Calculations on antisite B on the N sublattice complexed with a missing N atom in hexagonal BN with hybrid DFT (HSE06) (remark: B_N–v_N(-2) has rearranged away from the named sites) yield a binding energy (positive if they attract) (B_N(-1) + v_N(-1) → B_N–v_N(-2)) of 0.97 eV.
Calculations on interstitial H next to interstitial H in wurtzite GaN (P63mc) with hybrid DFT (HSE06) yield a binding energy (positive if they attract) (H_i(+1) + H_i(+1) → H_i–H_i(+2)) of -0.28 eV and a binding energy (positive if they attract) (H_i(-1) + H_i(+1) → H_i–H_i(0)) of 1.77 eV.
Calculations on antisite C on the Si sublattice complexed with antisite Si on the C sublattice in 4H-SiC with hybrid DFT (HSE06) yield a binding energy (positive if they attract) (Fermi level at the valence band's top) of 2.37 eV, a binding energy (positive if they attract) (Fermi level at mid-gap) of 2.30 eV, a binding energy (positive if they attract) (Fermi level at the conduction band's bottom) of 2.30 eV and a binding energy (positive if they attract) (between neutral defects) of 2.30 eV.
Calculations on Cl on the O site complexed with N on the O site in monoclinic ZrO2 with hybrid DFT (HSE06) (remark: the host may rearrange around Cl_O–N_O(+2)) yield a binding energy (positive if they attract) (Cl_O(+1) + N_O(+1) → Cl_O–N_O(+2)) of 0.47 eV.
With DFT (r2SCAN), we obtain for F on the O site complexed with Hf on the Ge site in alpha-quartz GeO2 (P3121) (remark: F_O–Hf_Ge(-1) has rearranged away from the named sites) a binding energy (positive if they attract) (F_O(-1) + Hf_Ge(0) → F_O–Hf_Ge(-1)) of 0.44 eV.
With hybrid DFT (HSE06), we obtain for O on N's site next to O on N's site in beta-Si3N4 (P63/m) (remark: the host may rearrange around O_N(-1)) a binding energy (positive if they attract) (O_N(-1) + O_N(+1) → O_N–O_N(0)) of 1.24 eV.
Calculations on antisite Si on the Hf sublattice complexed with antisite Si on the Hf sublattice in hafnon (HfSiO4) with hybrid DFT (HSE06) (remark: some electrons of Si_Hf–Si_Hf(-4) may be the host's own; Si_Hf–Si_Hf(-4) may not be converged) yield a binding energy (positive if they attract) (Si_Hf(-2) + Si_Hf(-2) → Si_Hf–Si_Hf(-4)) of 0.57 eV.
Calculations on As on Si's site next to Zn on Si's site in diamond cubic Si (Fd-3m) with DFT (r2SCAN) yield a binding energy (positive if they attract) (As_Si(+1) + Zn_Si(-1) → As_Si–Zn_Si(0)) of 1.00 eV and a binding energy (positive if they attract) (As_Si(+1) + Zn_Si(-2) → As_Si–Zn_Si(-1)) of 1.28 eV.
With DFT (r2SCAN), we obtain for P on the Ge site complexed with F at an interstitial site in zinc-blende SiGe (atomically ordered alloy) (remark: F_i can rearrange into a lower defect) a binding energy (positive if they attract) (P_Ge(+1) + F_i(-1) → P_Ge–F_i(0)) of 0.60 eV.
Calculations on Ba on Hf's site next to Lu on Hf's site in monoclinic HfO2 (P21/c) with PBE0 (remark: the host may rearrange around Ba_Hf–Lu_Hf(-1); the host may rearrange around Ba_Hf(0)) yield a binding energy (positive if they attract) (Ba_Hf(0) + Lu_Hf(-1) → Ba_Hf–Lu_Hf(-1)) of 0.31 eV.
Calculations on C on the N site complexed with a missing Al atom in wurtzite AlN with hybrid DFT (HSE06) (remark: C_N–v_Al(+2) can rearrange into a lower defect; C_N–v_Al(+2) may not be converged; C_N–v_Al can rearrange into a lower defect; v_Al can rearrange into a lower defect) yield a binding energy (positive if they attract) (C_N(+1) + v_Al(+1) → C_N–v_Al(+2)) of 5.75 eV.
With hybrid DFT (HSE06), we obtain for Y on the Hf site complexed with a missing O atom in HfZrO4 (hafnium zirconium oxide) (Pc) (atomically ordered alloy) a binding energy (positive if they attract) (Fermi level at mid-gap) of 0.66 eV, a binding energy (positive if they attract) (Fermi level at the conduction band's bottom) of -0.16 eV and a binding energy (positive if they attract) (between neutral defects) of 3.77 eV.